Calculated properties

Within DFT-r2SCAN, triclinic FeHf2ZrN5 (P1) is found to have a D_calc of 8.67 g/cc, an E_hull (compound itself excluded from the hull) of 69 meV/atom and a cohesion energy of 6.63 eV/atom.
Within DFT-r2SCAN, tetragonal Ca6AgIn2 (P42/mnm) is found to have a Fermi-level DOS projected onto Ca 3d orbitals (per eV per Ca atom) of 0.27, a Fermi-level DOS projected onto Ag 4d orbitals (per eV per Ag atom) of 0.012, a Fermi-level DOS projected onto In 5s orbitals (per eV per In atom) of 0.015 and a Fermi-level DOS projected onto In 5p orbitals (per eV per In atom) of 0.25.
monoclinic AgRh(SO4)2 (C2/m) was studied in DFT-r2SCAN, where its shortest S–O distance equals 1.44 Å, its shortest Rh–O distance equals 2.02 Å and its shortest Ag–O distance equals 2.47 Å.
tetragonal Hf4FeP (P4/mcc) was studied in DFT-r2SCAN, where its net spin moment equals 0.14 Bohr magnetons per atom.
Within r²SCAN+U, Sr3Cr2ZrO9 (C2) is found to have a shear modulus of 107 GPa, a modulus of elasticity of 266 GPa, a ν of 0.25, a D_calc of 5.51 g/cc, a bulk modulus under hydrostatic loading of 175 GPa and a Ranganathan–Ostoja-Starzewski anisotropy index of 0.02.
orthorhombic Bi2SiO5 (100) on monoclinic GdTaO4 (001) was studied in r²SCAN+rVV10, where its d_min (film–substrate) equals 2.16 Å.
A Br dopant on a Te site (Br_Te) (next to 3 Hf) in a sheet of Hf3SnSe6Te2 (sublattice concentration 1/6) was studied in GAM (remark: doubtful: it includes the strain energy of another functional's geometry), where its substitutional energy equals -1.43 eV.
Within HSE06+D3, orthorhombic BaCdZnSb2 (Pnma) is found to have a computed minimum direct energy gap of 0.56 eV, a D_calc of 6.61 g/cc and an E_hull (compound itself excluded from the hull) of 16 meV/atom.
Within r²SCAN+rVV10, cubic CaS (100) on cubic SiGe (110) is found to have a work of separation of 0.493 J m⁻², a d_min (film–substrate) of 2.29 Å and an interfacial dipole energy of -2.03 eV.
A vanadium dopant on an In site in glassy In40O60 was studied in DFT-HSE06 (remark: this method missed its lab check; a learned potential made the glass), where its 1σ site-to-site variation in the vertical trap level above EV, charge state change +1 to +2 equals 0.29 eV and its 1σ site-to-site variation in the vertical trap level above EV, charge state change 0 to +1 equals 0.31 eV.
Within DFT-r2SCAN, orthorhombic Pd2IrTe2 (Ibam) is found to have an imaginary part of the interband dielectric function at 3 eV of 12 and an imaginary part of the interband dielectric function at 5 eV of 7.2.
Within DFT-HSE06, tetragonal Y2Ni3P4 (P-4m2) is found to have a computed energy gap of 0.00 eV.
Within DFT-HSE06, trigonal RaMnO2 (P3121) is found to have a maximum absolute site-projected moment within Mn spheres of 3.85 Bohr magnetons.
Within AM05, MoRh2Zn (P4/mmm) (remark: without LO-TO splitting) is found to have a highest Γ-point phonon frequency of 251 cm⁻¹.
trigonal Sc2CH2 (P-3m1) was studied in DFT-r2SCAN, where its shortest Sc–H distance equals 2.12 Å and its shortest Sc–C distance equals 2.30 Å.
monoclinic AgAsO2 (P21) was studied in DFT-HSE06, where its computed minimum direct energy gap equals 3.83 eV.
NiPdTe4 (P2/m) was studied in r²SCAN+rVV10, where its imaginary part of the interband dielectric function at 0.5 eV equals 91, its imaginary part of the interband dielectric function at 0.75 eV equals 61, its imaginary part of the interband dielectric function at 1 eV equals 44, its imaginary part of the interband dielectric function at 1.25 eV equals 40, its imaginary part of the interband dielectric function at 1.5 eV equals 36 and its imaginary part of the interband dielectric function at 2 eV equals 20.
Within DFT-r2SCAN, orthorhombic DyNiSi2 (Cmcm) is found to have an average Bader volume per Dy atom of 15.7 Å^3, an average Bader volume per Ni atom of 14.7 Å^3 and an average Bader volume per Si atom of 16.8 Å^3.
Within r²SCAN+U, double perovskite Ba2CoWO6 is found to have a formation energy relative to the convex hull of 0.0 meV/atom and a D_calc of 7.59 g/cc.
Within DFT-HSE06, monoclinic YAu2Te3 (C2/m) is found to have a computed band gap in the presence of spin-orbit coupling of 0.00 eV.
Within DFT-r2SCAN, hexagonal Hf3W3Ge2Si (P-62m) is found to have a formation energy from the elements of -0.46 eV/atom.
Within DFT-HSE06, monoclinic Sr2LuWO6 (C2/m) is found to have a V/N of 13.6 Å³/atom.
Fm-3m Ir(111) on Imma MgB7(011) was studied in r²SCAN+rVV10 (remark: this method failed a lab check: work of separation), where its work of separation equals 4.19 J m⁻².
Within DFT-r2SCAN, hexagonal Ti4N3S (P63/mmc) is found to have a Fermi-level DOS projected onto Ti 3d orbitals (per eV per Ti atom) of 0.68, a Fermi-level DOS projected onto N 2p orbitals (per eV per N atom) of 0.070 and a Fermi-level DOS projected onto S 3p orbitals (per eV per S atom) of 0.089.